Simulation summary

orthorhombic SiSe2 (silicon(IV) selenide) (space group Ibam) / rev-vdW-DF2 (remark: doubtful: it relaxed to a cell whose proportions differ from the given one's by over 8%) / cell volume V (12 atoms): 331.9 Å³
rhombohedral WMo (space group R3) / PBEsol / cell volume V (hexagonal axes): 379.2 Å³ / number of formula units Z: 12
monoclinic Na4AuHCl2 (space group P2/m) / r2SCAN+D3(BJ)-ATM / cell volume V: 172.2 Å³ / number of atoms in the cell: 8
rhombohedral Lu3Sc3TaO12 (space group R3) / HSE06 / cell volume V (hexagonal axes, 57 atoms): 690.0 Å³